First-principles data

orthorhombic Cs2Co2PdSe4 [Fmmm, #69]; r2SCAN+rVV10; volume of the conventional unit cell: 966.2 Å³; number of formula units Z: 4
Tl2Mg2Te3 [P-3m1]; r2SCAN+rVV10; conventional cell volume (7 atoms): 227.8 Å³
monoclinic Hf2TiN2 [P2/m, #10]; PBEsol; cell volume: 128.2 Å³; number of atoms in the cell: 10; volume per atom: 12.82 Å³
rhombohedral LaTlSeTe [R3m, #160]; HSE06; unit cell volume (hexagonal axes, Z = 3): 424.0 Å³; volume per atom: 35.33 Å³
paraelectric lithium tantalate; r2SCAN; unit cell volume (hexagonal axes, 30 atoms): 318.2 Å³
tetragonal NiPtAl4 [P4/mmm, #123]; r2SCAN+rVV10; cell volume V: 95.76 Å³; number of formula units Z: 1; volume per atom: 15.96 Å³
monoclinic TaWO3 [Cm, #8]; LDA; cell volume (Z = 4): 214.6 Å³
monoclinic C10H10K2O8S2 [P21/c, #14]; r2SCAN+rVV10; conventional cell volume: 702.1 Å³; number of formula units Z: 2
Co3CuGa [P213]; PBE; cell volume (Z = 4): 237.6 Å³; volume per atom: 11.88 Å³
hexagonal molybdenum diboride [P63/mmc, #194]; r2SCAN+rVV10; volume of the conventional unit cell (Z = 2): 56.88 Å³
orthorhombic Ca3TeSe2 [Pmmn, #59]; r2SCAN+rVV10; unit cell volume: 333.8 Å³; number of atoms in the cell: 12
MgBeSi2As4 [I-4]; PET-OMAD-S (machine-learned potential); volume of the unit cell (Z = 2): 336.9 Å³
NiSO4 [Pnma]; r2SCAN+U; cell volume (Z = 4): 264.5 Å³
LiCd [Pm-3m]; r2SCAN; volume of the unit cell: 35.66 Å³; number of formula units Z: 1
orthorhombic Hf2NbAl [Cmcm, #63]; r2SCAN; conventional cell volume: 308.7 Å³; number of atoms in the cell: 16
monoclinic Cu4Ge2SeSTe4 [Cm, #8]; PBEsol; cell volume: 571.7 Å³; number of formula units Z: 2
cubic platinum silicide [P213, #198]; PET-MAD-S 1.6 (machine-learned potential); unit cell volume: 119.6 Å³; number of formula units Z: 4
tetragonal Ti3MoCu2 [P4/mmm, #123]; r2SCAN+SOC; unit cell volume (Z = 1): 88.85 Å³
cubic CoTi [Pm-3m, #221]; EAM (force field); unit cell volume (Z = 1): 28.36 Å³; volume per atom: 14.18 Å³
YCoAlGa [Cmc21]; PBEsol; cell volume: 270.7 Å³; number of formula units Z: 4; volume per atom: 16.92 Å³
monoclinic titanium(IV) nitride [C2/m, #12]; r2SCAN; unit cell volume (Z = 2): 168.3 Å³; volume per atom: 12.02 Å³
tetragonal Al4N3Sb [P-4m2, #115]; BEEF-vdW; conventional cell volume (8 atoms): 117.7 Å³; volume per atom: 14.71 Å³
orthorhombic BaLaAl8 [Cmmm, #65]; PBE; cell volume V: 450.4 Å³; number of formula units Z: 2
trigonal ZnGeSe [P3m1, #156]; HSE06; volume of the unit cell: 59.73 Å³; number of formula units Z: 1
rhombohedral Bi2ScAlO6 [R-3, #148]; PET-OMat-S (machine-learned potential); unit-cell volume (hexagonal axes): 376.4 Å³; number of atoms in the cell: 30; volume per atom: 12.55 Å³
orthorhombic In4AsBi3 [Pmm2, #25]; N12; cell volume V (8 atoms): 288.1 Å³; volume per atom: 36.02 Å³
tetragonal Mn(HF2)2 [I4/mcm, #140]; r2SCAN+U+rVV10; volume of the conventional unit cell (28 atoms): 254.2 Å³
trigonal SnHfSi2O8 [P3m1, #156]; MACE-MPA-0+D3(BJ) (machine-learned potential); volume of the unit cell (12 atoms): 267.6 Å³
Cd2HgS2Te [P3m1]; r2SCAN; unit cell volume: 171.9 Å³; number of atoms in the cell: 6
tetragonal Ag2Cu3Zn [P4/mmm, #123]; LDA; volume of the unit cell: 77.64 Å³; number of formula units Z: 1; volume per atom: 12.94 Å³
orthorhombic MgZnBeS3 [Pna21, #33]; r2SCAN+rVV10; unit cell volume: 888.0 Å³; number of atoms in the cell: 48
cubic AuCuSi [F-43m, #216]; PBEsol; unit-cell volume (12 atoms): 186.7 Å³